Calculated properties

crystal & space group & case & method & remark & result & experiment \\
\hline
LaRhCuGa$_{2}$ & P4/nmm & - & r²SCAN & - & Cu 3d orbital occupancy per atom 9.7; Cu 3d-band center vs. E$_{F}$ (occupied states) -3.29 eV; Ga 4s orbital occupancy per atom 1.2; Ga 4s-band center vs. E$_{F}$ (occupied states) -6.63 eV; Ga 4p orbital occupancy per atom 2.2; Ga 4p-band center vs. E$_{F}$ (occupied states) -2.67 eV & - \\
Ca$_{2}$CoRu$_{3}$Si$_{4}$ & P-4m2 & - & r²SCAN & - & Co quadrupolar coupling constant C$_{Q}$ (absolute value) 23.6 MHz; highest-frequency Co NQR line 5.07 MHz & - \\
silver aluminum diselenide & P-4m2 & at 300 K & r2SCAN+rVV10 & - & lattice thermal conductivity κ$_{L}$ 1.4 W m⁻¹ K⁻¹; lattice contribution to thermal conductivity in the isotopically pure limit 1.4 W m⁻¹ K⁻¹; lattice thermal conductivity of a polycrystal with 100 nm grains 1.2 W m⁻¹ K⁻¹; phononic thermal diffusivity 0.88 mm²/s; constant-volume volumetric heat capacity ρc_v 1.58 MJ/(m³ K); anharmonic linewidth/frequency (heat-capacity-weighted, %) 5.9 & - \\
NASICON-type caesium zirconium phosphate & - & - & r²SCAN & - & shear modulus of elasticity 53.1 GPa; Young's modulus of elasticity 138 GPa; Poisson's ratio ν 0.30; theoretical density 3.70 g/cm³; bulk modulus 109 GPa; A^U 1.1 & density = 3.72 g/cm³ (single crystal, directly measured density) \\
BaCuF$_{5}$ & Immm & - & r²SCAN & - & average Bader volume per Ba atom 22.9 Å³; average Bader volume per Cu atom 7.6 Å³; average Bader volume per F atom 13.1 Å³ & - \\
ScInAlN3 & P2/m & neutral In vacancy (site 2 of 2), 48-atom cell, from the pure elements & rMS-RPBEl & doubtful: it includes the strain energy of another functional's geometry & E$_{f}$ 4.05 eV & - \\
CrW2Ni9 & P-3m1 & - & LDA & doubtful: it includes the strain energy of another functional's geometry & mixing energy relative to CrNi$_{3}$ and WNi$_{3}$ in the Pm-3m structure -40.09 meV per atom & - \\
Ti2RhPt6 & C2/m & - & r²SCAN & - & Re(ε) at 633 nm 1.4; optical dielectric constant (imaginary part, 633 nm) 34 & - \\
V$_{3}$Mn$_{5}$ & Cmmm & - & r²SCAN & - & bulk modulus B$_{0}$ 93 GPa & - \\
Cd$_{6}$Be$_{2}$Se$_{5}$Te$_{3}$ & P3m1 & - & PET-OMat-S+D3(BJ) (machine-learned potential) & - & V/N 27.6 Å³ per atom & - \\
Sr$_{3}$AlO$_{4}$F & I4/mcm & - & r²SCAN & - & shear modulus of elasticity 61.3 GPa; Young's modulus of elasticity 153 GPa; Poisson's ratio ν 0.25; theoretical density 4.87 g/cm³; bulk modulus 99.7 GPa; A^U 0.18 & - \\
SrNF & C2/m & - & r²SCAN & - & average Bader volume per Sr atom 16.8 Å³; average Bader volume per N atom 15.1 Å³; average Bader volume per F atom 15.6 Å³ & - \\
LaZnPO & P4/nmm & electrons & r2SCAN+SOC & The undoped crystal's own electrons and holes change the coefficient by 10 μV/K or more up to 10¹⁸ per cm³ at 900 K, and the second set's often at heavier doping and lower temperature too. Those values hang on the gap, and on giving electrons and holes the same relaxation time. r2SCAN usually makes a gap too narrow. HSE06 gives these bands a gap of 1.40 eV & Seebeck coefficient at 900 K and a carrier concentration of 1e+18 cm⁻³ -461 μV K⁻¹; Seebeck coefficient at 900 K and a carrier concentration of 1e+19 cm⁻³ -311 μV K⁻¹; Seebeck coefficient at 900 K and a carrier concentration of 1e+20 cm⁻³ -136 μV K⁻¹ & - \\
LaFeN$_{2}$ & P3$_{1}$21 & at 300 K & r²SCAN & - & cutoff frequency for 50% of the phonon heat transport 54 cm^-1; cutoff frequency for 90% of the phonon heat transport 104 cm^-1 & - \\
SrTiAs2O8 & C2/c, no. 15 & - & r²SCAN & - & V/N 14.0 Å³ per atom & - \\
Na2U3Se8 & C2/m & - & r2SCAN+rVV10 & - & U–Se nearest-neighbor distance 2.72 angstrom; Na–Se nearest-neighbor distance 2.96 angstrom & - \\
a-O-Al-Mg (28.6 at.% Al and 14.3 at.% Mg, balance O) & - & silver interstitial ($\mathrm{Ag_{i}}$), mean over sites & HSE06 & this method failed its lab check; a learned potential made the glass & ε(+/-) − E$_{v}$ 4.09 eV; E$_{c}$ − ε(+/-) 1.08 eV & - \\
NiRu$_{3}$As$_{4}$ & Pm & - & r²SCAN & - & shear modulus of elasticity 80.4 GPa; Young's modulus of elasticity 209 GPa; Poisson's ratio ν 0.30; theoretical density 9.14 g/cm³; bulk modulus 176 GPa; A^U 0.14 & - \\
Rb$_{3}$K$_{2}$TlF$_{6}$ & C2/m & - & r²SCAN & - & conduction-band effective mass 1.00 m_e & - \\
ZnAs & Pbca & -2.4% uniaxial strain along [010], other dimensions held & PET-MAD-S 1.6 (machine-learned potential) & - & strain-induced change in total energy 4.990 meV per atom; uniaxial stress σ (positive in tension) -3.453 GPa & - \\
Ni$_{6}$Pt$_{2}$Ge & C2/m & - & r²SCAN & - & magnetic moment 0.43 Bohr magnetons per atom & - \\
C$_{13}$H$_{14}$BrNO$_{2}$S$_{2}$ & P-1 & - & r2SCAN+rVV10 & - & Br quadrupolar coupling constant C$_{Q}$ (absolute value) 562 MHz; highest-frequency Br NQR line 281 MHz & - \\
SrCmIO$_{6}$ & P-31c & - & r²SCAN & - & average Bader volume per Sr atom 18.1 Å³; Bader basin volume averaged over Cm sites 18.7 Å³; average Bader volume per I atom 8.4 Å³; average Bader volume per O atom 15.9 Å³ & - \\
Ag$_{2}$InAlTe$_{4}$ & I-4 & - & r2SCAN+rVV10 and r2SCAN & - & frequency ω of the strongest infrared-active mode 304 cm^-1; absolute infrared intensity of the most intense band 531 km/mol; summed IR intensity ΣI_IR 1259 km/mol; highest polar longitudinal optical phonon frequency 315 cm^-1 & - \\
lanthanum niobate & I4$_{1}$/amd & - & HSE06+BSE & doubtful & lowest direct exciton binding energy 0.939 eV; lowest bright exciton energy 4.966 eV; n at 589 nm including e–h interaction 2.047 & LaNbO4 (C2/c): refractive index = 2.2 (at 589 nm, greatest principal value) \\
a-Ta$_{0.4}$Al$_{0.31}$Hf$_{0.29}$O$_{2.04}$ & - & - & r2SCAN+rVV10 & a learned potential made the glass & high-frequency dielectric constant 3.90; static dielectric constant κ 14.7 & - \\
Tl$_{3}$SbO$_{7}$ & Cmcm & - & HSE06 & - & calculated direct gap E$_{g}$^dir 0.44 eV; calculated E$_{gap}$ with SO coupling 0.30 eV; calculated smallest same-k valence-to-conduction gap with SOC 0.44 eV & - \\
AsS$_{2}$ & P2$_{1}$ & phosphorus at the sulfur position ($\mathrm{P_{S}}$) & the study of a defect (r2SCAN+rVV10, against HSE06's band edges) & - & ΔH$_{f}$ of the defect at E$_{F}$ = E$_{VBM}$ + E$_{g}$/2 in its most favorable growth limit 1.63 eV & - \\
Sc$_{3}$MgZn$_{8}$ & P3m1 & - & r²SCAN & - & unscreened Drude plasma energy 3.06 eV; minimum unscreened plasma energy over polarizations 2.44 eV; energy of the lowest plasmon mode 13.03 eV; −ε$_{1}$/ε$_{2}$ at 633 nm 0.49; percentage of solar radiation absorbed by an opaque slab 36 %; VLT (10 nm film) 26 % & - \\
Sc$_{4}$GeO$_{8}$ & C2/m & - & PBEsol & - & frequency of the lowest Γ-point optical mode (negative values denote imaginary frequencies) 102.4 cm^-1; mean electronic dielectric constant ε$_{∞}$ 4.442; directionally averaged long-wavelength refractive index 2.108 & - \\
Ba2Ti11O24 & P1 & - & r²SCAN & - & high-frequency dielectric constant ε$_{∞}$ (r2SCAN) 5.28 & - \\
Cu$_{3}$AlSe$_{4}$ & I-42m & - & r²SCAN & - & 450 nm reflectance 9 %; 550 nm reflectance 6 %; 633 nm reflectance 9 %; 650 nm reflectance 20 % & - \\